First-principles data

crystal & method & remark & result \\
\hline
amorphous Zn65In35 oxide & r²SCAN+rVV10 & a learned potential made the glass & phonon heat capacity C_v(100 K) in the harmonic approximation 0.204 J g⁻¹ K⁻¹; phonon heat capacity C_v(150 K) in the harmonic approximation 0.290 J g⁻¹ K⁻¹; phonon heat capacity C_v(200 K) in the harmonic approximation 0.354 J g⁻¹ K⁻¹; phonon heat capacity C_v(250 K) in the harmonic approximation 0.400 J g⁻¹ K⁻¹; phonon heat capacity C_v(300 K) in the harmonic approximation 0.432 J g⁻¹ K⁻¹; phonon heat capacity C_v(400 K) in the harmonic approximation 0.470 J g⁻¹ K⁻¹ \\
melt-quenched amorphous 65Ta2O5-35Sc2O3 (mol%) & r²SCAN+rVV10 & a learned potential made the glass & phonon heat capacity C_v(500 K) in the harmonic approximation 0.413 J g⁻¹ K⁻¹; phonon heat capacity C_v(600 K) in the harmonic approximation 0.428 J g⁻¹ K⁻¹ \\
melt-quenched amorphous Si16Sb12Te49S23 & r²SCAN+rVV10 & a learned potential made the glass & phonon heat capacity C_v(500 K) in the harmonic approximation 0.271 J g⁻¹ K⁻¹; phonon heat capacity C_v(600 K) in the harmonic approximation 0.274 J g⁻¹ K⁻¹ \\
melt-quenched amorphous 93Ta2O5-7Lu2O3 (mol%) & r²SCAN+rVV10 & a learned potential made the glass & phonon heat capacity C_v(100 K) in the harmonic approximation 0.126 J g⁻¹ K⁻¹; phonon heat capacity C_v(150 K) in the harmonic approximation 0.184 J g⁻¹ K⁻¹; phonon heat capacity C_v(200 K) in the harmonic approximation 0.229 J g⁻¹ K⁻¹; phonon heat capacity C_v(250 K) in the harmonic approximation 0.263 J g⁻¹ K⁻¹; phonon heat capacity C_v(300 K) in the harmonic approximation 0.289 J g⁻¹ K⁻¹; phonon heat capacity C_v(400 K) in the harmonic approximation 0.323 J g⁻¹ K⁻¹ \\
amorphous B53Mg47 oxynitride with 32% N & r²SCAN+rVV10 & a learned potential made the glass & phonon heat capacity C_v(500 K) in the harmonic approximation 1.19 J g⁻¹ K⁻¹; phonon heat capacity C_v(600 K) in the harmonic approximation 1.27 J g⁻¹ K⁻¹ \\
melt-quenched amorphous Sb40Se32Te28 & r²SCAN+rVV10 & a learned potential made the glass & phonon heat capacity C_v(100 K) in the harmonic approximation 0.184 J g⁻¹ K⁻¹; phonon heat capacity C_v(150 K) in the harmonic approximation 0.205 J g⁻¹ K⁻¹; phonon heat capacity C_v(200 K) in the harmonic approximation 0.214 J g⁻¹ K⁻¹; phonon heat capacity C_v(250 K) in the harmonic approximation 0.219 J g⁻¹ K⁻¹; phonon heat capacity C_v(300 K) in the harmonic approximation 0.221 J g⁻¹ K⁻¹; phonon heat capacity C_v(400 K) in the harmonic approximation 0.224 J g⁻¹ K⁻¹ \\
melt-quenched amorphous 44.3Ta2O5-47.3GeO2-8.4Al2O3 (mol%) & r²SCAN+rVV10 & a learned potential made the glass & phonon heat capacity C_v(500 K) in the harmonic approximation 0.421 J g⁻¹ K⁻¹; phonon heat capacity C_v(600 K) in the harmonic approximation 0.438 J g⁻¹ K⁻¹ \\
melt-quenched amorphous Si0.61Ba0.26La0.13O1.368N0.204 & r²SCAN+rVV10 & a learned potential made the glass & phonon heat capacity C_v(100 K) in the harmonic approximation 0.203 J g⁻¹ K⁻¹; phonon heat capacity C_v(150 K) in the harmonic approximation 0.287 J g⁻¹ K⁻¹; phonon heat capacity C_v(200 K) in the harmonic approximation 0.354 J g⁻¹ K⁻¹; phonon heat capacity C_v(250 K) in the harmonic approximation 0.409 J g⁻¹ K⁻¹; phonon heat capacity C_v(300 K) in the harmonic approximation 0.453 J g⁻¹ K⁻¹; phonon heat capacity C_v(400 K) in the harmonic approximation 0.518 J g⁻¹ K⁻¹ \\
amorphous Si65La35 oxynitride with 43% N & r²SCAN+rVV10 & a learned potential made the glass & phonon heat capacity C_v(500 K) in the harmonic approximation 0.576 J g⁻¹ K⁻¹; phonon heat capacity C_v(600 K) in the harmonic approximation 0.607 J g⁻¹ K⁻¹ \\
melt-quenched amorphous 88.9ZnO-11.1In2O3 (mol%) & r²SCAN+rVV10 & a learned potential made the glass & phonon heat capacity C_v(500 K) in the harmonic approximation 0.518 J g⁻¹ K⁻¹; phonon heat capacity C_v(600 K) in the harmonic approximation 0.531 J g⁻¹ K⁻¹ \\
a-Fe64Co18B10P8 & r2SCAN & a learned potential made the glass & phonon heat capacity C_v(500 K) in the harmonic approximation 0.477 J g⁻¹ K⁻¹; phonon heat capacity C_v(600 K) in the harmonic approximation 0.484 J g⁻¹ K⁻¹ \\
melt-quenched amorphous 68.2SiO2-17.6Al2O3-14.1ZrO2 (mol%) & r²SCAN+rVV10 & a learned potential made the glass & phonon heat capacity C_v(100 K) in the harmonic approximation 0.243 J g⁻¹ K⁻¹; phonon heat capacity C_v(150 K) in the harmonic approximation 0.385 J g⁻¹ K⁻¹; phonon heat capacity C_v(200 K) in the harmonic approximation 0.503 J g⁻¹ K⁻¹; phonon heat capacity C_v(250 K) in the harmonic approximation 0.602 J g⁻¹ K⁻¹; phonon heat capacity C_v(300 K) in the harmonic approximation 0.683 J g⁻¹ K⁻¹; phonon heat capacity C_v(400 K) in the harmonic approximation 0.803 J g⁻¹ K⁻¹ \\
amorphous Fe62B24Co7Hf7 & r2SCAN & a learned potential made the glass & phonon heat capacity C_v(100 K) in the harmonic approximation 0.200 J g⁻¹ K⁻¹; phonon heat capacity C_v(150 K) in the harmonic approximation 0.284 J g⁻¹ K⁻¹; phonon heat capacity C_v(200 K) in the harmonic approximation 0.337 J g⁻¹ K⁻¹; phonon heat capacity C_v(250 K) in the harmonic approximation 0.370 J g⁻¹ K⁻¹; phonon heat capacity C_v(300 K) in the harmonic approximation 0.392 J g⁻¹ K⁻¹; phonon heat capacity C_v(400 K) in the harmonic approximation 0.418 J g⁻¹ K⁻¹ \\
amorphous Zn66W18Mg9Ga7 oxide & r²SCAN+rVV10 & a learned potential made the glass & phonon heat capacity C_v(500 K) in the harmonic approximation 0.508 J g⁻¹ K⁻¹; phonon heat capacity C_v(600 K) in the harmonic approximation 0.524 J g⁻¹ K⁻¹ \\
melt-quenched amorphous Sb44Se56 & r²SCAN+rVV10 & a learned potential made the glass & phonon heat capacity C_v(100 K) in the harmonic approximation 0.198 J g⁻¹ K⁻¹; phonon heat capacity C_v(150 K) in the harmonic approximation 0.225 J g⁻¹ K⁻¹; phonon heat capacity C_v(200 K) in the harmonic approximation 0.237 J g⁻¹ K⁻¹; phonon heat capacity C_v(250 K) in the harmonic approximation 0.243 J g⁻¹ K⁻¹; phonon heat capacity C_v(300 K) in the harmonic approximation 0.247 J g⁻¹ K⁻¹; phonon heat capacity C_v(400 K) in the harmonic approximation 0.250 J g⁻¹ K⁻¹ \\
a-Fe52Co34B14 & r2SCAN & a learned potential made the glass & phonon heat capacity C_v(100 K) in the harmonic approximation 0.235 J g⁻¹ K⁻¹; phonon heat capacity C_v(150 K) in the harmonic approximation 0.329 J g⁻¹ K⁻¹; phonon heat capacity C_v(200 K) in the harmonic approximation 0.382 J g⁻¹ K⁻¹; phonon heat capacity C_v(250 K) in the harmonic approximation 0.414 J g⁻¹ K⁻¹; phonon heat capacity C_v(300 K) in the harmonic approximation 0.435 J g⁻¹ K⁻¹; phonon heat capacity C_v(400 K) in the harmonic approximation 0.458 J g⁻¹ K⁻¹ \\